First-principles data

DFT-r2SCAN predicts that red bronze KMo$_3$O$_9$ has a binding energy per atom relative to free atoms of 5.49 eV per atom.